First-principles data

Crystal	Symmetry	Functional	Result
I4̄2d CdSnAs₂(101)/P4₂/mnm SnO₂(110) junction	-	r2SCAN+rVV10	W_sep 0.683 J/m^2; minimum interfacial distance 2.28 Å; interface dipole Δ -1.04 eV
CuNi₂Se₄	#65	HSE06	magnitude of the largest Ni magnetic moment within atomic spheres 0.85 μ_B